DFT results

[r2SCAN, intrinsic part, bands filled at 300 K] orthorhombic TaZnAl (Amm2, orthorhombic) (remark: two meshes differ by 23): σ_SH (r2SCAN, spin ∥ spin current) = 38 ħ/e S/cm